Computed values

Nb5GaSi2 (#140) by r2SCAN => theoretical VBM–CBM gap 0.00 eV
Ca2RhAlO6 (#12) by HSEsol => theoretical VBM–CBM gap 0.00 eV